## SiSe2(110)/orthorhombic CsPbBr3(010)
r2SCAN+rVV10 results
work of separation: 0.232 J/m²
shortest distance across: 3.45 Å
interface dipole: -0.395 eV

## Fm-3m Co(100) on P4/mmm MnAl(001)
r2SCAN+rVV10 results
work of separation: 4.05 J/m²
shortest distance across: 2.41 Å
contact potential: 0.648 eV

## TiN(100)/CdF2(110)
r2SCAN+rVV10 results
remark: this method failed a lab check: work of separation
work of separation: 1.47 J/m²

## PrN(100)/MgS(100), fit 2
r2SCAN+rVV10 results
work of separation: 0.557 J/m²
shortest distance across: 2.14 Å
interface dipole: -0.830 eV

## Fm-3m Pt(111) on P-3m1 Sb2Te(0001)
r2SCAN+rVV10 results
work of separation: 2.18 J/m²
shortest distance across: 2.51 Å
contact potential: 1.45 eV

## P(010)/K2PtCl6(111)
r2SCAN+rVV10 results
work of separation: 0.263 J/m²
shortest distance across: 3.35 Å
interface dipole: -0.341 eV

## Na2S5(011)/BaO2(001)
r2SCAN+rVV10 results
work of separation: 0.26 J/m²
shortest distance across: 2.27 Å
interface dipole: 0.05 eV

## NiAl(110) deposited on Pb-terminated PbTiO3(100) (tetragonal perovskite type)
r2SCAN+rVV10 results
remark: this method failed its lab check
work of separation: 0.77 J/m²
work of adhesion (at most twice the metal's surface energy): 0.77 J/m²
contact angle: 128 degrees